## ZrZnIn (P63/mmc)
r2SCAN results
interband ε2 (3 eV): 17
interband ε2 (5 eV): 11

## Ba2Pd3Zn (Pmm2)
r2SCAN results
interband ε2 (0.5 eV): 16
interband ε2 (0.75 eV): 14
interband ε2 (1 eV): 15
interband ε2 (1.25 eV): 12
interband ε2 (1.5 eV): 12
interband ε2 (2 eV): 13

## CaNi2Ge2 (I4/mmm)
r2SCAN results
interband ε2 (3 eV): 11
interband ε2 (5 eV): 6.6

## SrPt2CuGa (I-4m2)
r2SCAN results
interband ε2 (3 eV): 12
interband ε2 (5 eV): 4.9

## Ag2Au2Sb (P4/mbm)
r2SCAN results
interband ε2 (0.5 eV): 110
interband ε2 (0.75 eV): 34
interband ε2 (1 eV): 22
interband ε2 (1.25 eV): 23
interband ε2 (1.5 eV): 20
interband ε2 (2 eV): 17

## Hf5Ru4Au (P4/mmm)
r2SCAN results
interband ε2 (3 eV): 14
interband ε2 (5 eV): 13

## MoRhPt3 (Cm)
r2SCAN results
interband ε2 (0.5 eV): 127
interband ε2 (0.75 eV): 97
interband ε2 (1 eV): 74
interband ε2 (1.25 eV): 65
interband ε2 (1.5 eV): 55
interband ε2 (2 eV): 47

## SrMg2Ag2Sn2 (R-3m)
r2SCAN results
interband ε2 (3 eV): 19
interband ε2 (5 eV): 4.2